1. trigonal IrRuCu2Al4 (P3m1): HSE06 cell volume V (Z = 1) 115.7 Å³
2. cubic MoMnFeGa (F-43m): HSE06 cell volume V 195.0 Å³, number of formula units Z 4
3. monoclinic ordered Mg0.5Cd0.25Zn0.25Se0.25S0.75 (Cm): PBEsol cell volume V (16 atoms) 367.4 Å³
4. monoclinic ordered InI0.5Cl0.5 (C2/m): r2SCAN (remark: doubtful: it relaxed to a cell whose proportions differ from the given one's by over 8%) cell volume V (16 atoms) 635.3 Å³
5. tetragonal NaHF2 (I4/mcm): PET-OMAD-S (machine-learned potential) cell volume V (Z = 4) 158.4 Å³
6. half-Heusler TaFeSb: r2SCAN cell volume V 206.5 Å³, number of atoms in the cell 12
7. Ti2NbC2N (I4mm): LDA cell volume V 119.4 Å³, number of atoms in the cell 12
8. tetragonal PdCr2O4 (I41/amd): r²SCAN+U cell volume V (28 atoms) 309.1 Å³
9. rhombohedral TlTmS2 (R-3m): r2SCAN cell volume V (hexagonal axes, 12 atoms) 304.6 Å³
10. CaGa (Cmcm): optB86b-vdW cell volume V (Z = 4) 201.4 Å³, volume per atom 25.18 Å³
11. rhombohedral IrPt (R-3m): PET-OMat-S (machine-learned potential) cell volume V (hexagonal axes) 90.14 Å³, number of formula units Z 3
12. orthorhombic TaMoGeSi3 (Amm2): r2SCAN cell volume V (Z = 2) 172.4 Å³
13. CoPS (Pmn21): r2SCAN cell volume V 80.64 Å³, number of atoms in the cell 6
14. monoclinic In3AsSeS (C2): r2SCAN cell volume V 279.9 Å³, number of atoms in the cell 12
15. tetragonal MoRh8 (I4/mmm): r2SCAN cell volume V (Z = 2) 249.7 Å³
16. orthorhombic Pb3Hg3SeTe5 (Pmm2): PET-OMat-S+D3(BJ) (machine-learned potential) cell volume V 478.3 Å³, number of atoms in the cell 12